{"compound": "Cu₅₈.₆Zr₄₁.₄ amorphous alloy (at.%)", "method": "r2SCAN", "remark": "a learned potential made the glass; not converged", "Seebeck coefficient α (T = 300 K) [μV K⁻¹]": 3.2}
{"compound": "W₆₈Ti₁₇Al₁₅ amorphous alloy (at.%)", "method": "r2SCAN", "remark": "a learned potential made the glass; some cells are partly ordered; not converged", "Seebeck coefficient α (T = 300 K) [μV K⁻¹]": 0.2}
{"compound": "amorphous Ta38Ti37Ni25", "method": "r2SCAN", "remark": "a learned potential made the glass; not converged", "Seebeck coefficient α (T = 300 K) [μV K⁻¹]": 3.7}
{"compound": "a-Mo₆₀B₄₀ (at.%)", "method": "r2SCAN", "remark": "a learned potential made the glass; not converged", "Seebeck coefficient α (T = 300 K) [μV K⁻¹]": -2.8}